Task: estimate the phonons at Γ and the response to a field (r²SCAN+rVV10) result for 2H β-GaSe (temperature: 600, carriers: electrons, doping: 19).
Answer: static permittivity, as AMSET was given it 8.9 and polar phonon's effective energy 31 meV

Q: What does phonons at Γ and the response to a field (r²SCAN) give for chalcopyrite BeSnP$_{2}$ (temperature: 300, bands: hse06, carriers: holes, doping: 19)?
A: The static permittivity, as AMSET was given it is 11.8 and the polar phonon's effective energy is 39 meV.

Q: What does phonons at Γ and the response to a field (r²SCAN+rVV10) give for ScSI (Pmmn) (temperature: 600, carriers: electrons, doping: 19)?
A: The static permittivity, as AMSET was given it is 11.3 and the polar phonon's effective energy is 38 meV.

Q: What does phonons at Γ and the response to a field (r²SCAN+rVV10) give for Ge$_{2}$SiS$_{6}$ (C2/c)?
A: The static permittivity, as AMSET was given it is 8.2 and the polar phonon's effective energy is 36 meV.

Q: What does phonons at Γ and the response to a field (r²SCAN+rVV10) give for Tl2GeSe3 (P-1)?
A: The static permittivity, as AMSET was given it is 22.9 and the polar phonon's effective energy is 11 meV.

Q: What does phonons at Γ and the response to a field (r²SCAN) give for YScTe$_{2}$Se$_{2}$ (P$\bar{1}$) (temperature: 600, bands: hse06, carriers: electrons, doping: 19)?
A: The static permittivity, as AMSET was given it is 27.1 and the polar phonon's effective energy is 24 meV.

Q: What does phonons at Γ and the response to a field (r²SCAN) give for MgBeSi$_{2}$Sb$_{4}$ (I$\bar{4}$)?
A: The static permittivity, as AMSET was given it is 13.0 and the polar phonon's effective energy is 34 meV.

Task: estimate the phonons at Γ and the response to a field (r²SCAN) result for La3BiO7 (Cmcm) (temperature: 900, bands: hse06, carriers: electrons, doping: 19).
Answer: static permittivity, as AMSET was given it 32.8 and polar phonon's effective energy 49 meV

Q: What does phonons at Γ and the response to a field (r²SCAN+rVV10) give for BiSbTeSe$_{2}$ (R3m)?
A: The static permittivity, as AMSET was given it is 76.5 and the polar phonon's effective energy is 20 meV.

Task: estimate the phonons at Γ and the response to a field (r²SCAN+rVV10) result for BaLaThCuAu2Bi4 (Cc) (temperature: 300, bands: hse06, carriers: holes, doping: 19).
Answer: static permittivity, as AMSET was given it 36.5 and polar phonon's effective energy 11 meV

Task: estimate the phonons at Γ and the response to a field (r²SCAN) result for Ba$_{4}$In$_{2}$Te$_{2}$Se$_{5}$ (P4/mbm).
Answer: static permittivity, as AMSET was given it 14.2 and polar phonon's effective energy 18 meV

Q: What does phonons at Γ and the response to a field (r²SCAN) give for BiAlTe (Pnma) (temperature: 600, bands: hse06, carriers: electrons, doping: 19)?
A: The static permittivity, as AMSET was given it is 12.6 and the polar phonon's effective energy is 29 meV.

Task: estimate the phonons at Γ and the response to a field (r²SCAN) result for zinc-blende BePo (F-43m) (temperature: 600, bands: hse06, carriers: electrons, doping: 19).
Answer: static permittivity, as AMSET was given it 9.7 and polar phonon's effective energy 57 meV